- AgBeCl3 [P21/c]: r2SCAN+rVV10 hole effective mass along [010] 10 m_0, hole mass 8° off the a-axis 11 m_0, hole effective mass at 8° from the c* axis 14 m_0
- Rb2VBr4 [I4/mmm]: r2SCAN+U+rVV10 ab-plane hole mass 5.2 m_0, mh* along c 47 m_0
- KNa2Ag3Cl6 [C2/m, #12]: r2SCAN+rVV10 hole effective mass along [010] 1.0 m_0, mh* along c 3.4 m_0
- Tl2PbSiO4 [Pmn2_1, #31]: r2SCAN+rVV10 hole effective mass along the a axis 1.0 m_0, mh* along c 1.1 m_0, hole effective mass along [010] 2.3 m_0
- K3AuGe4 [Pmmn, #59]: DFT-r2SCAN mh* along c 0.20 m_0, hole effective mass along the a axis 1.8 m_0, hole effective mass along [010] 40 m_0
- NaLiInBr3 [P2_1/m, #11]: r2SCAN+rVV10 hole mass 2° off the a-axis 1.3 m_0, hole effective mass along [010] 3.4 m_0, hole effective mass at 2° from the c* axis 18 m_0
- RbCuInCl6 [C2, #5]: r2SCAN+rVV10 hole mass 17° off the a-axis 8.2 m_0
- La6Ti3S14 [P3]: DFT-r2SCAN ab-plane hole mass 33 m_0
- Fe2VBr8 [C2/m, #12]: r2SCAN+U+rVV10 mh* along c 2.3 m_0, hole effective mass along [010] 9.3 m_0
- Ba4CoNbO8 [Cmmm, #65]: r2SCAN+U hole effective mass along the a axis 3.1 m_0, mh* along c 4.4 m_0, hole effective mass along [010] 6.5 m_0
- Ce2OS2 [Pnma, #62]: DFT-r2SCAN hole effective mass along [010] 19 m_0
- Cu2Te2O5Br2 [P-4, #81]: DFT-r2SCAN ab-plane hole mass 4.8 m_0, mh* along c 2.2 m_0
- K2VI5 [C2]: r2SCAN+U+rVV10 hole mass 9° off the bc-plane normal 3.5 m_0, mh* (9° from c) 13 m_0, hole effective mass along [010] 29 m_0
- Tl2BiSbTe4 [P2/m, #10]: r2SCAN+rVV10 hole mass 6° off the a-axis 0.11 m_0, hole effective mass along [010] 0.12 m_0, hole effective mass at 6° from the c* axis 0.19 m_0
- Ru(CO)6(BF4)2 [I4/m, #87]: r2SCAN+rVV10 ab-plane hole mass 14 m_0, mh* along c 12 m_0
- PbAuF5 [C2/c, #15]: r2SCAN+rVV10 hole effective mass at 4° from the c* axis 1.1 m_0, hole effective mass along [010] 2.9 m_0, hole mass 4° off the a-axis 15 m_0
- Ca2GdRuO6 [Pc, #7]: DFT-r2SCAN hole effective mass along [010] 3.1 m_0, hole mass 8° off the a-axis 4.2 m_0, hole effective mass at 8° from the c* axis 12 m_0
- FeVCl6 [C2/c, #15]: r2SCAN+U+rVV10 hole effective mass along [010] 7.7 m_0, hole mass 21° off the a-axis 45 m_0
- Ba2LaNpS6 [P2_1/c, #14]: r2SCAN+rVV10 hole effective mass along [010] 1.7 m_0, mh* along c 2.0 m_0
- Tl2VSe2F [P2_1/m, #11]: DFT-r2SCAN effective mass of holes at an angle of 7° to [101] 0.94 m_0, hole effective mass along [010] 1.4 m_0, effective mass of holes at an angle of 25° to [10−1] 4.2 m_0
- calcium ferrite (CaFe2O4): r2SCAN+U hole effective mass along [010] 0.79 m_0, mh* along c 2.5 m_0, hole effective mass along the a axis 38 m_0
- Rb2HfSb2O6 [C2/m, #12]: r2SCAN+rVV10 effective mass of holes at an angle of 12° to [101] 1.2 m_0, effective mass of holes at an angle of 7° to [10−1] 1.3 m_0, hole effective mass along [010] 1.5 m_0
- BaW(PO4)2 [C2/m, #12]: r2SCAN+U hole mass 4° off the bc-plane normal 5.5 m_0, hole effective mass along [010] 8.2 m_0, mh* (4° from c) 27 m_0
- LiSrYS3 [C2/m, #12]: DFT-r2SCAN effective mass of holes at an angle of 17° to [101] 0.68 m_0, effective mass of holes at an angle of 21° to [10−1] 2.4 m_0, hole effective mass along [010] 4.7 m_0
- KPuO(PO4) [C2/c, #15]: DFT-r2SCAN mh* along c 2.1 m_0
- Cs2CuNbS4 [Fddd, #70]: r2SCAN+rVV10 hole effective mass along the a axis 1.2 m_0, mh* along c 1.9 m_0, hole effective mass along [010] 5.8 m_0
- Li2HoIO6 [R-3, #148]: DFT-r2SCAN ab-plane hole mass 6.1 m_0, mh* along c 3.4 m_0
- AgCu(NH3)4(SCN)3 [C2/m]: r2SCAN+rVV10 hole effective mass along [010] 17 m_0, hole effective mass at 8° from the c* axis 17 m_0
- TeSe3O [P1, #1]: r2SCAN+rVV10 effective mass of holes at an angle of 11° to [1−11] 1.0 m_0, effective mass of holes at an angle of 20° to [1−1−1] 1.7 m_0, hole mass 25° off the a-axis 3.9 m_0
- K3SmSi2O7 [P6_3/mcm, #193]: DFT-r2SCAN ab-plane hole mass 1.7 m_0, mh* along c 12 m_0
- Na2ZnS2 [P2_1/c, #14]: DFT-r2SCAN effective mass of holes at an angle of 13° to [101] 1.0 m_0, hole effective mass along [010] 2.4 m_0, effective mass of holes at an angle of 2° to [10−1] 2.8 m_0
- C3H9Al3NO14P3 [Cc, #9]: r2SCAN+rVV10 mh* along c 7.9 m_0, hole effective mass along [010] 39 m_0